compound, space group, theory, energy above hull [meV/atom], cohesive energy [eV/atom], states at Fermi level [per eV per atom], unenhanced Sommerfeld coefficient [mJ/(mol K²)], density [g/cm³], formation energy with spin-orbit coupling [eV/atom]
Sr2Pt4ZnGa3, No. 115, r²SCAN, 0.0, 4.53, 0.48, 11.2, 10.38, -0.874
Pt4Cu5, I4/mmm, r²SCAN, 40, 4.83, 0.66, 14.04, 15.29, -0.131